Au3AgSn3 [Cm] | LAK | calculated band-gap energy: 0.00 eV
Ti2Ni2InSb [I-42d] | HSE06+SOC | thermopower of the undoped material at 300 K assuming DOS-proportional scattering: -888 μV/K | thermopower of the undoped material at 600 K assuming DOS-proportional scattering: -458 μV/K | thermopower of the undoped material at 900 K assuming DOS-proportional scattering: -326 μV/K
Ba2TaNbO6 [Fm-3m] | r2SCAN (remark: The state that began with all its spins parallel has lost its moments, and lies 1.3 meV per spin above this order in r2SCAN, which is far less than parallel spins do in the model. So its spins don't follow the model, and none of these values can be relied on) | ΘCW: -128 K
ordered VW1.5Mo0.5 [C2/m] | r2SCAN | PDOS(EF) of vanadium 3d orbitals per eV per atom of V: 0.59 | PDOS(EF) of tungsten 5d orbitals per eV per atom of W: 0.28 | PDOS(EF) of molybdenum 4d orbitals per eV per atom of Mo: 0.31
Ruddlesden-Popper Ba2SnO4, barium monovacancy | r2SCAN with HSE06 band edges | zero-phonon line (ZPL) for electron capture at q = -1: 3.11 eV | lattice reorganization energy λ (e⁻ capture, initial q = -1): 0.93 eV | average vibrational quantum for electron capture by a centre of charge -1: 45 meV | lower bound on the Huang–Rhys factor S for electron capture in charge state -1: 20.6 | classical barrier for nonradiative electron capture in the -1 charge state: 1.28 eV | emission peak energy for radiative electron capture in charge state -1: 2.18 eV
La4SbTe3 [I4/mmm] | r2SCAN+rVV10 | PDOS(EF) of lanthanum 5d orbitals per eV per atom of La: 0.79 | PDOS(EF) of lanthanum 4f orbitals per eV per atom of La: 0.18 | PDOS(EF) of antimony 5s orbitals per eV per atom of Sb: 0.004 | PDOS(EF) of antimony 5p orbitals per eV per atom of Sb: 0.10 | PDOS(EF) of tellurium 5s orbitals per eV per atom of Te: 0.003 | PDOS(EF) of tellurium 5p orbitals per eV per atom of Te: 0.061
Nb4As3 [Cmcm] | r2SCAN | formation enthalpy: -0.70 eV per atom
LuAsSe [Pnma], p-type transport | r2SCAN+SOC (remark: The undoped crystal's own electrons and holes change the coefficient by 10 μV/K or more up to 10¹⁹ per cm³ at 300 K, up to 10²⁰ at 600 K and up to 10²⁰ at 900 K, and the second set's often at heavier doping and lower temperature too. Those values, of which some even have their sign reversed, hang on the gap, and on giving electrons and holes the same relaxation time. r2SCAN usually makes a gap too narrow) | (PF/τ)_max (300 K, abs(S) ≥ 100 μV/K): 6.0 ×10¹⁰ W/(m K² s) | (PF/τ)_max (600 K, abs(S) ≥ 100 μV/K): 32 ×10¹⁰ W/(m K² s)
X2-Lu2SiO5 [C2/c], (10-1) surface, ending in O over O and Lu, from the bulk band edges | r2SCAN | surface electron affinity: 2.42 eV
MnO2 [P42/m], at a temperature of 300 K | r2SCAN+U | v_median of heat carriers along the axis of smallest κ: 3.1 km s⁻¹ | median lifetime of heat-carrying phonons along the direction of lowest thermal conductivity: 81 ps
La2Zn3Ge [Pmm2] | r2SCAN | mean La Bader volume: 24.4 Å^3 | mean Zn Bader volume: 21.8 Å^3 | mean Ge Bader volume: 26.5 Å^3
Ga5P3Se2S [Pmm2] | r2SCAN | electron effective mass m*: 0.25 m_e
Sr2NiCu [P63/mmc] | PBEsol | lowest ω_opt(Γ) (< 0 if imaginary): 15.54 cm⁻¹
K3SbSe4 [R3c] | r2SCAN+rVV10 | ΔE_hull: 0.0 meV per atom | cohesive energy: 3.07 eV per atom | mass density: 3.67 g/cc | SOC-corrected formation energy: -1.026 eV per atom
Li3As [P63/mmc], neutral arsenic monovacancy, 24-atom cell, As-rich growth conditions | HSE06 (remark: doubtful: it includes the strain energy of another functional's geometry) | defect formation energy: 4.04 eV
La4RuRh2 [C2/m] | r2SCAN | Drude plasma frequency: 2.61 eV | rms band velocity at the Fermi level: 3.71 ×10⁵ m/s | product of resistivity and mean free path: 29.1 ×10⁻¹⁶ Ω m² | ωp,min: 2.15 eV | maximum plasma frequency: 3.13 eV | figure of merit ρλ along the optimal transport axis: 20.7 ×10⁻¹⁶ Ω m²
Sr4MgSi2N6 [Fddd] | r2SCAN | elastic tensor component C44: 39.3 GPa | elastic tensor component C55: 31.8 GPa | elastic tensor component C66: 31.5 GPa
cubic Laves phase CePt2 | r2SCAN | ε2^inter(3 eV): 17 | ε2^inter(5 eV): 8.2
Na2MgTe2 [Ibam] | r2SCAN+rVV10 | electron m* (∥ a): 0.21 m_e | electron m* (∥ c): 0.22 m_e | electron effective mass along b: 0.26 m_e
CsHTe [Amm2] | r2SCAN+rVV10 | nearest-neighbour H–H distance: 0.75 angstrom | nearest-neighbour Te–Te distance: 2.81 angstrom | dNN(Cs–H): 3.24 angstrom
Sn2Te5 [C2/m], (001) surface, ending in half a plane of Te over Te and Sn, from the bulk band edges | HSE06 | surface ionization potential (IP): 4.80 eV
Ag3Sn2Ge3P6 [I-43m] | r2SCAN | elastic tensor component C11: 102 GPa | elastic tensor component C12: 54.4 GPa | elastic tensor component C44: 49.1 GPa
Ca2FeH6 [Fm-3m] | r2SCAN | occupation n_3d per Fe atom: 7.2 | Fe 3d-band center vs. VBM (occupied states): -0.60 eV | occupation n_1s per H atom: 1.4 | H 1s-band center vs. VBM (occupied states): -3.45 eV
LiMgAsO4 [Pnma] | r2SCAN | electric field gradient (EFG) Vzz at lithium nuclei: -0.094 ×10²¹ V/m² | (Vxx − Vyy)/Vzz at the Li site: 0.96 | Li quadrupolar coupling constant CQ (absolute value): 0.091 MHz | highest ν_NQR(Li): 0.052 MHz | electric field gradient (EFG) Vzz at magnesium nuclei: 0.97 ×10²¹ V/m² | (Vxx − Vyy)/Vzz at the Mg site: 0.10